WVN2 in P-6m2 was studied in DFT-PBEsol, where its elastic constant C13 equals 190.8 GPa, its elastic constant C33 equals 852.9 GPa, its elastic constant C44 equals 204.8 GPa, its Drude plasma energy (mean over directions) equals 5.422 eV, its Drude plasma energy (in the basal plane) equals 5.250 eV and its Drude plasma energy (along c) equals 5.751 eV.